1. MnNiAs (space group P6_3mc, #186): r²SCAN K0 120 GPa
2. GaGeTe3 (space group P2_1/m, #11): r²SCAN density of states N(E) averaged over approximately EF ± 0.2 eV 0.368 states/eV per atom
3. Mn3Co (space group P6_3/mmc, #194): HSE (remark: doubtful: a missing or small moment may come from starting with too little spin, or none) lowest q = 0 optical phonon frequency ν_opt (minus sign if imaginary) -340.2 1/cm
4. P4mm PbTiO3(100) on I41/a BaMoO4(001): r2SCAN+rVV10 with HSE06 band edges valence band offset ΔEv (positive if lower in BaMoO4) 2.40 eV, conduction band offset ΔEc (positive if lower in BaMoO4) -0.264 eV